{"compound": "KCaSiO3(OH)", "space_group": "P2_1, monoclinic", "system": "gap: HSE06, wavelength: 589, thickness: 500", "method": "r2SCAN with spin-orbit coupling, by independent particles and with the shift to HSE06's gap, at long wavelengths", "long-wave refractive index by independent particles with spin-orbit coupling": 1.616, "long-wave birefringence by independent particles with spin-orbit coupling": 0.017}